First-principles data

Task: estimate the r2SCAN+rVV10 result for a-SnSiOx (Sn:Si = 78:22) (remark: a learned potential made the glass).
Answer: mean Born charge (O) -1.94 e, mean Born charge (Si) 3.40 e and mean Born charge (Sn) 4.02 e

Q: What does r2SCAN+rVV10 give for amorphous As38Ge29Se33 (remark: a learned potential made the glass)?
A: The mean Born charge (As) is -0.04 e, the mean Born charge (Ge) is 2.01 e and the mean Born charge (Se) is -1.72 e.

Task: estimate the r2SCAN+rVV10 result for a-Te₀.₄₂As₀.₂₉Ge₀.₁₆Si₀.₁₃ (remark: a learned potential made the glass).
Answer: mean Born charge (As) -0.15 e, mean Born charge (Ge) 1.76 e, mean Born charge (Si) 1.73 e and mean Born charge (Te) -1.12 e

Q: What does r2SCAN+rVV10 give for a-Sb₀.₃₅Se₀.₃₅Te₀.₃ (remark: a learned potential made the glass)?
A: The mean Born charge (Sb) is 3.50 e, the mean Born charge (Se) is -2.35 e and the mean Born charge (Te) is -1.32 e.